With r2SCAN+rVV10, we obtain for In2SnAs3 in Imm2 a daylight transmittance of a 10 nm film of 40 %, a hyperbolic spectral bandwidth Δ(ħω) of 0.44 eV and an average interband ε₂ between 800 and 2500 nm of 4.5.